First-principles data

alpha-Hg2MoO4, calculated at 600 K | r2SCAN+rVV10 | cubic-to-harmonic force ratio in percent at classical thermal displacements: 22 | four-phonon share of heat-carrying phonon scattering in per cent: 29 | coherences' conductivity κ_C as a percentage of total lattice thermal conductivity: 25
ThSiO4 (I41/amd, #141), calculated at 600 K | r2SCAN | cubic-to-harmonic force ratio in percent at classical thermal displacements: 18 | four-phonon share of heat-carrying phonon scattering in per cent: 9 | coherences' conductivity κ_C as a percentage of total lattice thermal conductivity: 6
Na2Pd3O4 (Immm, #71), calculated at 600 K | r2SCAN | cubic-to-harmonic force ratio in percent at classical thermal displacements: 23 | four-phonon share of heat-carrying phonon scattering in per cent: 15 | coherences' conductivity κ_C as a percentage of total lattice thermal conductivity: 3
Te2SO7 (Pmn21), at 300 K | r2SCAN+rVV10 | cubic-to-harmonic force ratio in percent at classical thermal displacements: 13 | four-phonon share of heat-carrying phonon scattering in per cent: 15 | coherences' conductivity κ_C as a percentage of total lattice thermal conductivity: 15
MnF4 (I41/a), at 600 K | r2SCAN+U | cubic-to-harmonic force ratio in percent at classical thermal displacements: 24 | four-phonon share of heat-carrying phonon scattering in per cent: 28 | coherences' conductivity κ_C as a percentage of total lattice thermal conductivity: 42
Ru7B3 (P63mc, #186), calculated at 300 K | r2SCAN | cubic-to-harmonic force ratio in percent at classical thermal displacements: 17 | four-phonon share of heat-carrying phonon scattering in per cent: 5 | coherences' conductivity κ_C as a percentage of total lattice thermal conductivity: 9
Ca2MgO3 (P-3m1, #164), calculated at 600 K | r2SCAN | cubic-to-harmonic force ratio in percent at classical thermal displacements: 19 | four-phonon share of heat-carrying phonon scattering in per cent: 21 | coherences' conductivity κ_C as a percentage of total lattice thermal conductivity: 11
Gd2Pd2O5 (P42/m, #84), calculated at 300 K | r2SCAN | cubic-to-harmonic force ratio in percent at classical thermal displacements: 16 | four-phonon share of heat-carrying phonon scattering in per cent: 6 | coherences' conductivity κ_C as a percentage of total lattice thermal conductivity: 5
LiMnO(AsO4) (P-1, #2), calculated at 300 K | r2SCAN+U | cubic-to-harmonic force ratio in percent at classical thermal displacements: 15 | four-phonon share of heat-carrying phonon scattering in per cent: 11 | coherences' conductivity κ_C as a percentage of total lattice thermal conductivity: 8
patronite VS4, calculated at 300 K | r2SCAN+rVV10 | cubic-to-harmonic force ratio in percent at classical thermal displacements: 17 | four-phonon share of heat-carrying phonon scattering in per cent: 11 | coherences' conductivity κ_C as a percentage of total lattice thermal conductivity: 3
CeTeCl (P4/nmm), at 600 K | r2SCAN+rVV10 | cubic-to-harmonic force ratio in percent at classical thermal displacements: 22 | four-phonon share of heat-carrying phonon scattering in per cent: 15 | coherences' conductivity κ_C as a percentage of total lattice thermal conductivity: 7
HfS3 (P21/m, #11), calculated at 300 K | r2SCAN+rVV10 | cubic-to-harmonic force ratio in percent at classical thermal displacements: 16 | four-phonon share of heat-carrying phonon scattering in per cent: 9 | coherences' conductivity κ_C as a percentage of total lattice thermal conductivity: 1